{"compound": "BaCoO2Cl", "space_group": "Cmcm", "method": "r²SCAN+U", "valence-band separation E_v1 − E_v2 within the VBM spin channel [eV]": 0.71}